Computed values

We ran PET-OMAD-S (machine-learned potential) on CaGa2As2 in R-3m and found that its entropy at 298.15 K is 176.00 J/(mol K).
We ran DFT (r2SCAN) on Zr2TiPd in P4/mmm and found that its energy above hull is 27 meV/atom, its cohesive energy is 5.38 eV/atom, its states at Fermi level is 0.82 per eV per atom, its unenhanced Sommerfeld coefficient is 7.76 mJ/(mol K²) and its density is 7.22 g/cm³.
When FeIr3 in Pm-3m (+1.5% uniaxial strain along [110]) is calculated with PBEsol+DMFT, the electronic heat capacity coefficient γ is 15.124 mJ/(mol K²).
When K3Cu2RhF9 in P-3m1 is calculated with DFT (r2SCAN), the energy above hull is 33 meV/atom, the cohesive energy is 3.89 eV/atom, the states at Fermi level is 0.17 per eV per atom, the unenhanced Sommerfeld coefficient is 5.9 mJ/(mol K²) and the density is 4.25 g/cm³.